## monoclinic CaCo2(PO4)2 (C2/c)
r2SCAN+U results
average Bader charge of Ca: 1.67 e
average Bader charge of Co: 1.46 e
average Bader charge of P: 3.88 e
average Bader charge of O: -1.54 e

## BaCu6Ge2S8 (Pbcm)
r²SCAN results
main component Vzz of the EFG tensor at Ba: -9.24 ×10²¹ V/m²
electric field gradient asymmetry η at the barium nucleus: 0.48
magnitude of e²qQ/h at the Ba site: 52.7 MHz
highest pure quadrupole resonance frequency of barium: 27.4 MHz

## tetragonal francium americium oxide (Fr2AmO4) (I4/mmm)
r²SCAN results
Am 6d electron count per atom (filled states): 1.6
occupied Am 6d band centre relative to the VBM: -3.74 eV
Am 5f electron count per atom (filled states): 5.8
occupied Am 5f band centre relative to the VBM: -2.11 eV
O 2p electron count per atom (filled states): 4.7
occupied O 2p band centre relative to the VBM: -2.51 eV

## Y2V4Si3C3 (C2/c)
r²SCAN results
orbital-resolved DOS at EF for Y 4d (eV⁻¹ per Y atom): 0.44
orbital-resolved DOS at EF for V 3d (eV⁻¹ per V atom): 1.27
orbital-resolved DOS at EF for Si 3p (eV⁻¹ per Si atom): 0.13
orbital-resolved DOS at EF for C 2p (eV⁻¹ per C atom): 0.068

## tetragonal RaHI (P4/nmm)
r2SCAN+rVV10 results
energy above hull (E_hull): 0.0 meV per atom
cohesive energy (E_coh): 3.22 eV/atom
calculated density: 6.36 g/cm^3
formation energy with SOC: -1.393 eV/atom

## MgPt7 (Fm-3m), (211) surface
r²SCAN results
surface energy σ: 1.92 J/m^2

## cubic TiVWAl intermetallic (F-43m)
r²SCAN results
λ_dip (reflectance): 560 nm
reflectivity at the bottom of the spectral dip: 50 %

## TiRe(111) on a Ni(111) substrate
r2SCAN+rVV10 results
work of interfacial separation: 4.58 J/m^2
shortest interfacial contact distance: 2.43 Å
work function of TiRe minus that of Ni: -0.53 eV

## orthorhombic calcium titanium oxide (CaTi2O5) (Pbam), vacancy on the Ti sublattice (V_Ti), site 4e at 0 0 0.24
HSE06 results
remark: further charges may be stable
transition level (0/2-) above Ev: 1.86 eV
transition level (0/2-) below Ec: 2.43 eV
transition level (2-/4-) above Ev: 2.08 eV
transition level (2-/4-) below Ec: 2.21 eV

## monoclinic Y9Pt13 intermetallic (C2/m)
r²SCAN results
density of states at the Fermi level with spin-orbit coupling: 0.37 per eV per atom
cohesive energy per atom with spin-orbit coupling (SOC): 5.89 eV/atom

## cubic Nb2VW intermetallic (Fm-3m)
r²SCAN results
density of states at the Fermi level with spin-orbit coupling: 0.94 per eV per atom
cohesive energy per atom with spin-orbit coupling (SOC): 6.23 eV/atom

## Mg6SiO8 (Fm-3m)
r²SCAN results
largest eigenvalue of κ_lat (r2SCAN, phonon BTE, T = 300 K): 16.98 W/m-K
fraction of bulk lattice thermal conductivity retained at a grain size of 50 nm at 300 K (r2SCAN): 53.6 %